First-principles data

Q: What does r²SCAN give for Mg4Pd2Sn5 (P2/m)?
A: The palladium 4d occupation number per atom is 9.6, the Pd 4d-band center vs. E<sub>F</sub> (occupied states) is -3.45 eV, the tin 5s occupation number per atom is 1.7, the Sn 5s-band center vs. E<sub>F</sub> (occupied states) is -7.13 eV, the tin 5p occupation number per atom is 3.0 and the Sn 5p-band center vs. E<sub>F</sub> (occupied states) is -3.15 eV.